DFT results

## La2Rh4CuBi3 (P-4m2)
N12 results
cell volume V (10 atoms): 214.9 Å³

## Br3NbSe (P2/c, monoclinic)
r2SCAN+D4 results
unit cell volume (20 atoms): 581.2 Å³

## AlBaSiSrZn2 (P3m1, trigonal)
DFT-r2SCAN results
cell volume: 161.2 Å³
number of formula units Z: 1

## Ca2OsO4 (Cmce)
MACE-MPA-0 (machine-learned potential) results
unit cell volume (28 atoms): 358.9 Å³
volume per atom: 12.82 Å³

## CSi3 (P-4m2, tetragonal)
MEAM (force field) results
unit cell volume: 60.98 Å³
number of atoms in the cell: 4

## Sr2CuSi (R3m)
r2SCAN+rVV10 results
volume of the conventional unit cell (hexagonal axes): 376.3 Å³
number of formula units Z: 3

## Nb2C (Pnma)
DFT-r2SCAN results
conventional cell volume (Z = 4): 168.8 Å³
volume per atom: 14.07 Å³

## NaInSe2 (R-3m)
DFT-PBEsol results
unit cell volume (hexagonal axes): 285.7 Å³
number of atoms in the cell: 12
volume per atom: 23.80 Å³

## BaPtSi3 (I4mm, tetragonal)
DFT-r2SCAN results
cell volume V (10 atoms): 197.3 Å³
volume per atom: 19.73 Å³

## chalcopyrite CuGaS2
DFT-HSE06 results
volume of the unit cell (Z = 4): 303.2 Å³

## BaGeS4Sr (P2_1/m, monoclinic)
DFT-PBEsol results
volume of the unit cell (Z = 2): 361.2 Å³

## Y2IrGe (P21/m)
PET-OMAD-S (machine-learned potential) results
conventional cell volume: 173.4 Å³
number of formula units Z: 2